First-principles data

Crystal & Symmetry & Functional & Result \\
\hline
tetragonal Au$_{7}$Hf$_{2}$Y & P4/nmm & r²SCAN & unit cell volume 379.8 Å³; number of atoms in the cell 20 \\
cubic CRh$_{3}$Y & Pm$\bar{3}$m & GGA-PBEsol & cell volume V (5 atoms) 70.01 Å³ \\